{"formula": "Na2CrP2O8", "sg": "Pba2", "xc": "PBE+U", "volume of the unit cell (Z = 2) [Å³]": 357.0, "volume per atom [Å³]": 13.73}
{"formula": "Rb2FeCl4", "sg": "Fmmm", "xc": "r2SCAN+U+rVV10", "volume of the unit cell [Å³]": 783.7, "number of formula units Z": 4}
{"formula": "Sc2AlGaO6", "sg": "R3", "xc": "MACE-MPA-0 (machine-learned potential)", "volume of the unit cell (hexagonal axes) [Å³]": 315.2, "number of formula units Z": 3, "volume per atom [Å³]": 10.51}
{"formula": "SrCoO3", "sg": "P63/mmc", "xc": "r2SCAN+U", "volume of the unit cell [Å³]": 119.0, "number of formula units Z": 2, "volume per atom [Å³]": 11.90}
{"formula": "Lu2Ti2O5Se2", "sg": "Cmmm", "xc": "r2SCAN", "volume of the unit cell (Z = 2) [Å³]": 377.3}
{"formula": "Ba2CaH6", "sg": "Fm-3m", "xc": "vdW-DF3-opt2", "volume of the unit cell [Å³]": 597.4, "number of formula units Z": 4, "volume per atom [Å³]": 16.59}
{"formula": "NbWMoS6", "sg": "Cm", "xc": "r2SCAN+D3(BJ)", "volume of the unit cell [Å³]": 327.4, "number of atoms in the cell": 18}
{"formula": "KBa5Hf4RuTcO18", "sg": "P2/m", "xc": "HSE06", "volume of the unit cell [Å³]": 414.6, "number of atoms in the cell": 30}
{"formula": "skutterudite RhSb3", "xc": "r2SCANh", "volume of the unit cell [Å³]": 797.1, "number of formula units Z": 8, "volume per atom [Å³]": 24.91}
{"formula": "brannerite-type MgV2O6", "xc": "optB88-vdW", "volume of the unit cell (18 atoms) [Å³]": 203.9}
{"formula": "Pb2SbNbO6", "sg": "Amm2", "xc": "MACE-MPA-0 (machine-learned potential)", "volume of the unit cell [Å³]": 396.5, "number of formula units Z": 2}
{"formula": "Ni3In", "sg": "P63/mmc", "xc": "PBEsol", "volume of the unit cell [Å³]": 100.0, "number of formula units Z": 2}
{"formula": "Ga3N2P", "sg": "I-4m2", "xc": "HSE06", "volume of the unit cell (12 atoms) [Å³]": 167.6}
{"formula": "CoNiP", "sg": "P4/nmm", "xc": "SevenNet-0 (machine-learned potential)", "volume of the unit cell [Å³]": 68.33, "number of formula units Z": 2}
{"formula": "Mg2Ga4Ge", "sg": "I4/mmm", "xc": "r2SCAN", "volume of the unit cell [Å³]": 527.2, "number of formula units Z": 4}
{"formula": "Ag2ZnSiS2Te2", "sg": "Fmm2", "xc": "rev-vdW-DF2", "volume of the unit cell (Z = 4) [Å³]": 826.3}
{"formula": "Y2ScH3Te3", "sg": "P-62m", "xc": "r2SCAN+rVV10", "volume of the unit cell (Z = 1) [Å³]": 165.8}
{"formula": "BeZnSn2As4", "sg": "I-4", "xc": "BEEF-vdW", "volume of the unit cell [Å³]": 398.6, "number of atoms in the cell": 16}
{"formula": "Cd2InVAs4", "sg": "I-4", "xc": "PET-OMat-S (machine-learned potential)", "volume of the unit cell (Z = 2) [Å³]": 437.2}
{"formula": "BiGaF6", "sg": "R-3", "xc": "SevenNet-l3i5 (machine-learned potential)", "volume of the unit cell (hexagonal axes, 24 atoms) [Å³]": 393.5}
{"formula": "Ni7Ge", "sg": "Fm-3m", "xc": "r2SCAN", "volume of the unit cell [Å³]": 345.9, "number of formula units Z": 4}
{"formula": "Ba2Sr2HfZr3O12", "sg": "P4mm", "xc": "MACE-MPA-0+D3(BJ) (machine-learned potential)", "volume of the unit cell (20 atoms) [Å³]": 294.2}
{"formula": "ordered Sn0.4Ge0.6Se0.4Te0.2S0.4", "sg": "Cm", "xc": "r2SCAN", "volume of the unit cell (20 atoms) [Å³]": 511.8}
{"formula": "Na3Cd3ReO8", "sg": "R-3m", "xc": "r2SCAN", "volume of the unit cell (hexagonal axes, 45 atoms) [Å³]": 617.4}